{"compound": "MgCd4Te5", "space_group": "No. 119", "system": "lithium replacing cadmium, Wyckoff 4e, x = 0, y = 0, z = 0.2", "method": "r2SCAN+rVV10 with HSE06 band edges", "acceptor level (0/−1) above Ev [eV]": 0.07, "acceptor level (0/−1) below Ec [eV]": 1.79}
{"compound": "a-O66.67Si33.33", "system": "gold at an interstitial site, ⟨…⟩ over sites", "method": "HSE06", "remark": "this method failed its lab check; a learned potential made the glass; HSE06 spreads holes too much in silica", "donor level (+1/0) above Ev [eV]": 3.71, "donor level (+1/0) below Ec [eV]": 3.78, "acceptor level (0/−1) above Ev [eV]": 5.00, "acceptor level (0/−1) below Ec [eV]": 2.49, "transition level (+1/−1) above Ev [eV]": 4.36, "transition level (+1/−1) below Ec [eV]": 3.14}